When V2CrSe2S4 in Pc is calculated with r2SCAN+rVV10, the density is 4.44 g/cm³.